According to DFT-r2SCAN, Sc5SbAs4 (space group Immm) has a min. optical phonon freq. at Γ (imag. as negative) of 77.95 cm⁻¹.
According to r2SCAN with HSE06 band edges, Li on Mg's site in Mg6CdZnO8 (space group P4/mmm) (site 1a at 0 0 0) has a (-1/0) defect level above the top of the valence band of 0.04 eV and a (-1/0) defect level below the bottom of the conduction band of 2.92 eV.
At the DFT-r2SCAN level, MoSr2O5 (space group C2/m, No. 12) shows a mass density of 5.42 g/cc and an E_coh per atom of 5.76 eV/atom.
At the r2SCAN+U level, CrAsO4 (space group I41md) shows a hull distance of 26 meV/atom and a mass density of 5.51 g/cc.
According to DFT-r2SCAN, KRbTeO4 (space group Ama2, No. 40) has a modulus of the potassium nuclear quadrupole coupling e²Qq/h of 1.36 MHz, a position of the highest-frequency peak in the potassium NQR spectrum of 0.775 MHz, a tellurium electric field gradient (Vzz) of 1.69 ×10²¹ V/m² and an electric field gradient asymmetry η at the tellurium nucleus of 0.12.
At the HSE06 + spin-orbit coupling level, electrons in CdMg3O4 (space group Pmn2_1, No. 31) shows a peak thermoelectric power factor per relaxation time at 300 K of 2.4 ×10¹⁰ W/(m K² s), a peak thermoelectric power factor per relaxation time at 600 K of 6.8 ×10¹⁰ W/(m K² s) and a peak thermoelectric power factor per relaxation time at 900 K of 12 ×10¹⁰ W/(m K² s).
At the DFT-r2SCAN level, NbGe (space group P213) shows a highest phonon frequency ω_max of 289 cm⁻¹, a DOS-weighted average phonon frequency ωav of 177 cm⁻¹, a ΘD from the first moment of the phonon DOS of 339 K, a width of the largest phonon bandgap of 0 cm⁻¹, a ZPVE of 32.9 meV/atom and a specific heat cv at 298 K of 0.282 J g⁻¹ K⁻¹.
At the DFT-HSE06 level, SrThP2 (space group R-3m) shows a calculated smallest valence-to-conduction band separation at the same k-point of 1.20 eV, a calculated SOC-corrected band gap of 0.82 eV and a calculated SOC-corrected minimum direct gap of 1.09 eV.
According to r2SCAN+rVV10, TlBeCl3 (space group C2/m) has a volume per atom of 24 Å3/atom.
At the r2SCAN+rVV10 level, CdZnSe2 (space group Cm) shows an energy separation ΔE to the next valence band of 0.01 eV.
According to r2SCAN+U, VCeCa2O6 (space group P2_1/c, No. 14) has a calcium electric field gradient (Vzz) of -2.28 ×10²¹ V/m², an electric field gradient asymmetry η at the calcium nucleus of 0.35, a modulus of the calcium nuclear quadrupole coupling e²Qq/h of 2.25 MHz, a position of the highest-frequency peak in the calcium NQR spectrum of 0.477 MHz, a vanadium electric field gradient (Vzz) of 5.06 ×10²¹ V/m² and an electric field gradient asymmetry η at the vanadium nucleus of 0.44.
At the DFT-r2SCAN level, a dilute boron atom occupying a germanium lattice site (B_Ge) in Ru2CaGe2 (space group I4/mmm, No. 139) shows a solution enthalpy at the solid solubility limit of 0.44 eV and a volume change of -4.5 Å³ per solute atom.